Simulation summary

ordered Ge0.5Si0.5S2 [I-4] was studied in r²SCAN (remark: doubtful: two programs disagree under PBEsol), where its orientation-averaged linear thermal expansion coefficient α_L(300 K) equals 10.59 ppm/K.